Computed values

1. cubic BP(100) deposited on hexagonal CdSe(10-10): r2SCAN+rVV10 with HSE06 band edges valence band offset ΔEv (positive if lower in CdSe) 0.87 eV, conduction band offset ΔEc (positive if lower in CdSe) 1.36 eV
2. ε-GaSe(0001) deposited on orthorhombic Y3TaO7(110): r2SCAN+rVV10 with HSE06 band edges valence band offset ΔEv (positive if lower in Y3TaO7) 1.50 eV, conduction band offset ΔEc (positive if lower in Y3TaO7) -1.78 eV
3. orthorhombic LaAsTe(101) deposited on monoclinic BaBiO3(010): r2SCAN+rVV10 with HSE06 band edges valence band offset ΔEv (positive if lower in BaBiO3) 0.173 eV, conduction band offset ΔEc (positive if lower in BaBiO3) 0.0401 eV
4. orthorhombic AlInN2(010) [wurtzite (10-10)] deposited on tetragonal GeO2(110): r2SCAN+rVV10 with HSE06 band edges valence band offset ΔEv (positive if lower in GeO2) 1.77 eV, conduction band offset ΔEc (positive if lower in GeO2) 0.54 eV
5. fluorite CaF2(110) deposited on monoclinic YTaO4(001): r2SCAN+rVV10 with HSE06 band edges valence band offset ΔEv (positive if lower in YTaO4) -2.09 eV, conduction band offset ΔEc (positive if lower in YTaO4) 1.77 eV
6. C2/m In2Ge2O7(010) on C2/c MgGeO3(110): r2SCAN+rVV10 with HSE06 band edges valence band offset ΔEv (positive if lower in MgGeO3) 0.23 eV, conduction band offset ΔEc (positive if lower in MgGeO3) -0.48 eV
7. cubic Si(111) deposited on hexagonal ZnO(0001)A, coincidence cell 2: r2SCAN+rVV10 with HSE06 band edges valence band offset ΔEv (positive if lower in ZnO) 1.10 eV, conduction band offset ΔEc (positive if lower in ZnO) -0.304 eV; vs expt.: the interface of ZnO with Si: valence band offset 3.37 eV (Si's edge is the higher, film, B-doped hydrogenated microcrystalline Si on Al-doped ZnO, corrected for band bending, hard X-ray photoelectron spectroscopy)
8. monoclinic V2O5(001) deposited on trigonal Li2CeP2(0001): r2SCAN+rVV10 with HSE06 band edges valence band offset ΔEv (positive if lower in Li2CeP2) -1.90 eV, conduction band offset ΔEc (positive if lower in Li2CeP2) -0.50 eV